{"formula": "yttrium aluminum germanide Y3Al4Ge2", "sg": "P-62m, #189", "xc": "r²SCAN", "remark": "metallic, and in good metals electrons carry most of the heat", "electronic thermal conductivity by Wiedemann Franz at 300 K [W/(m K)]": 7.8, "bulk over shear modulus": 1.69, "longitudinal sound speed [km/s]": 5.63, "transverse sound speed [km/s]": 3.24, "mean sound speed [km/s]": 3.60, "Debye temperature [K]": 393, "minimum lattice thermal conductivity [W/(m K)]": 0.91}
{"formula": "Ti2GeSi3", "sg": "C2221", "case": "at 300 K", "xc": "r²SCAN", "remark": "metallic, and in good metals electrons carry most of the heat; the lattice part leaves out scattering by electrons, so may be too high", "electronic thermal conductivity by Wiedemann Franz at 300 K [W/(m K)]": 58, "lattice thermal conductivity [W/(m K)]": 11, "isotopically pure lattice thermal conductivity [W/(m K)]": 12, "lattice thermal conductivity in 100 nm grains [W/(m K)]": 6.2, "lattice thermal diffusivity [mm²/s]": 4.5, "isochoric heat capacity [MJ/(m³ K)]": 2.52, "heat capacity weighted anharmonic linewidth percent of frequency": 0.58}